Computed values

formula & symmetry & case & functional & remark & result \\
\hline
Ni5PdAl6 & No. 65 & - & r2SCAN meta-GGA & - & reflectance (450 nm) 46 %; reflectance (550 nm) 33 %; reflectance (633 nm) 32 %; reflectance (650 nm) 35 % \\
Na6Si2Se7 & No. 15 & - & r²SCAN+rVV10 & - & mean Bader basin volume (Na) 10.4 Å³; mean Bader basin volume (Si) 8.4 Å³; mean Bader basin volume (Se) 42.6 Å³ \\
Fe2P5O15 & No. 7 & - & r²SCAN+U & - & mean Bader charge (Fe) 1.85 e; mean Bader charge (P) 3.89 e; mean Bader charge (O) -1.54 e \\
Cu2CrSe4 & No. 121 & - & HSE06 hybrid DFT & - & theoretical least direct gap 1.04 eV; theoretical band gap with spin-orbit coupling 0.86 eV \\
Sc5MgAl6 & No. 71 & - & r2SCAN meta-GGA & - & states at the Fermi level 0.41 per eV per atom \\
Cs2Sn3Sb2S10 & No. 14 & - & r²SCAN+rVV10 & - & mean electron effective mass 1.40 m_e \\
SrCrPu2N4 & Cmcm & - & r2SCAN meta-GGA & - & magnetisation 1.14 T; spin polarisation at Fermi level 99 % \\
K2HgMnCl6 & P-1 & - & r²SCAN+U+rVV10 & - & formation energy -1.62 eV/atom \\
SnGe2I6 & No. 43 & - & r²SCAN+rVV10 & - & bulk modulus 13 GPa \\
TiO2(100) [P4_2/mnm]/MgAs4(101) heterojunction & - & - & r²SCAN+rVV10 with HSE06 band edges & - & valence offset (film less substrate) -2.27 eV; conduction offset (film less substrate) -0.30 eV \\
BaZnNiGa & R3m & - & r²SCAN+rVV10 & - & resistivity times mean free path, ρλ (in the basal plane) 12.38 10⁻¹⁶ Ω m²; resistivity times mean free path, ρλ (along c) 43.59 10⁻¹⁶ Ω m² \\
Na14Zn2S9 & No. 147 & - & r²SCAN shifted to the HSE06 gap & - & onset of direct absorption at 1 per μm 3.43 eV; theoretical onset above band gap 0.01 eV; onset of direct absorption at 10 per μm 4.18 eV; direct absorption at 589 nm 0.00 per μm; efficiency of an ideal solar cell 0.5 μm thick by direct absorption 1.5 % \\
Sr8NiAu2 & No. 12 & - & r2SCAN meta-GGA & - & net spin moment (with spin-orbit coupling) 0.06 μB per formula unit \\
LaZnInS3 & Pnma & - & HSE06 hybrid DFT & - & theoretical band gap 1.77 eV \\
Ba2PdO4 & No. 65 & - & WC & - & bulk modulus 87 GPa \\
FeB & No. 187 & (11-20) biaxial strain, ε = +0.75% & DFT-LDA & - & lowest optical phonon at the zone centre (negative if imaginary) 582.5 cm⁻¹ \\
bcc Rb & - & - & r2SCAN meta-GGA & - & permittivity at 633 nm (ε1) -2.5; permittivity at 633 nm (ε2) 0.45 \\
Rb7Mn2I11 & No. 5 & - & r²SCAN+U+rVV10 & - & theoretical least direct gap 3.50 eV \\
Li3Y3SnS8 & R-3m & - & r2SCAN meta-GGA & - & mean Bader charge (Li) 0.91 e; mean Bader charge (Y) 2.04 e; mean Bader charge (Sn) 1.70 e; mean Bader charge (S) -1.32 e \\
C9H6O7Sr & P-1 & electrons & r²SCAN + spin-orbit coupling & The electrons are so heavy that they may hop rather than move in bands, which the calculation assumes & highest power factor over relaxation time (300 K) 2.4 ×10¹⁰ W/(m K² s); highest power factor over relaxation time (600 K) 1.7 ×10¹⁰ W/(m K² s); highest power factor over relaxation time (900 K) 1.3 ×10¹⁰ W/(m K² s) \\
Pd(001) on CaO(001) (rock salt structure) & - & - & r²SCAN+rVV10 with HSE06 band edges & - & electron barrier 2.95 eV \\
PuBr2 & P-3m1 & - & r²SCAN+rVV10 & - & plasma frequency 0.59 eV; rms Fermi velocity 1.09 ×10⁵ m/s; resistivity times mean free path 253 ×10⁻¹⁶ Ω m²; lowest plasma frequency 0.40 eV; highest plasma frequency 0.66 eV; resistivity times mean free path along best axis 193 ×10⁻¹⁶ Ω m² \\
Sr2FeWO6 & P21/c & - & r2SCAN meta-GGA & - & density 6.86 g/cm³; energy above competing phases 6 meV/atom; cohesive energy 6.00 eV/atom; states at Fermi level 0.19 per eV per atom \\
Na4LiI5 & No. 166 & - & HISS+SOC & - & theoretical smallest direct gap 4.793 eV \\
Cr3Si & No. 223 & - & vdW-DF2 & - & spin moment of Cr 0.00 μB \\
Ti3MoAs4 & P-3m1 & - & r2SCAN meta-GGA & - & states at the Fermi level per eV per atom of its element (Ti 3d) 0.99; states at the Fermi level per eV per atom of its element (Mo 4d) 0.77; states at the Fermi level per eV per atom of its element (As 4s) 0.005; states at the Fermi level per eV per atom of its element (As 4p) 0.066 \\
Sc3SnS6 & No. 148 & 300 K & r2SCAN meta-GGA & - & frequency below which heat is carried (50%) 41 cm-1; frequency below which heat is carried (90%) 137 cm-1 \\
CdZnSi2P4 & I-4 & interstitial Co & r²SCAN, against HSE06's band edges & - & defect's donor level, below the conduction-band bottom 1.14 eV; defect's acceptor level, above the valence-band top 1.70 eV; defect's deepest level, from the nearer band edge 0.99 eV \\
antiperovskite Ca3PN & No. 62 & - & r2SCAN meta-GGA & - & energy above hull 0.0 meV/atom; cohesive energy 4.13 eV/atom; density 2.63 g/cm³ \\
RaVSi2O7 & No. 139 & - & HSE06 hybrid DFT & - & theoretical band gap 4.16 eV \\
CsAg2Hg2F7 & No. 139 & - & r2SCAN meta-GGA & - & interband onset 3.37 eV; sunlight absorbed by an opaque piece 90 %; daylight through a 10 nm film 94 %; width of hyperbolic range 0.00 eV; mean interband ε2 from 800 to 2500 nm 0.07 \\
Ba3YRu2O9 & No. 164 & - & r2SCAN meta-GGA & - & mean Bader basin volume (Ba) 21.8 Å³; mean Bader basin volume (Y) 11.6 Å³; mean Bader basin volume (Ru) 10.1 Å³; mean Bader basin volume (O) 12.5 Å³ \\